Calculated properties

| Formula | Symmetry | System | Functional | Result |
|---|---|---|---|---|
| NbSiAs | P4/nmm, #129 | at 4 gigapascals | DFT (r2SCAN) | density of states within about 0.2 eV of the Fermi energy 0.174 states/eV per atom; intraband plasma frequency ω_p (isotropic average) 2.216 eV; Drude ħω_p (ab-plane component) 2.288 eV; Drude plasma frequency for light polarized along c 2.064 eV; product of resistivity and electron mean free path, averaged over directions 47.63 10⁻¹⁶ Ω m²; ρλ figure of merit for basal-plane transport 43.92 10⁻¹⁶ Ω m² |
| RbBiOSe | P4/nmm | - | hybrid DFT (HSE06) | theoretical band gap 1.34 eV |
| Au2Sr | P6/mmm, #191 | - | DFT (PBEsol) | net magnetization 0.00 μB per atom |
| FeW2B2 | Immm, #71 | double counting: fixed, kelvin: 600 | PBEsol+DMFT at 600 K with a fixed double counting | smaller of the magnetic-ion shares of the valence and conduction band edge states in DMFT, taken as 0 when no gap exists or a wide band sets it 0.0 %; DMFT lasting moment m averaged over the Fe sites 0.5 μ_B |